Simulation summary

Ca$_{2}$Zr$_{5}$O$_{12}$ in P$\bar{1}$, No. 2
functional: DFT-r2SCAN
cell volume V: 240.7 Å³
number of atoms in the cell: 19

C10H10N4 in P21212
functional: r2SCAN+rVV10
volume of the unit cell: 418.6 Å³
number of atoms in the cell: 48
volume per atom: 8.720 Å³

LuFeSi in Cmcm, No. 63
functional: DFT-r2SCAN
remark: doubtful: it relaxed to a cell whose proportions differ from the given one's by over 8%
conventional cell volume: 199.2 Å³
number of formula units Z: 4
volume per atom: 16.60 Å³

Ag$_{5}$Au$_{3}$ in Amm2, No. 38
functional: PET-OMat-S (machine-learned potential)
cell volume V: 285.4 Å³
number of atoms in the cell: 16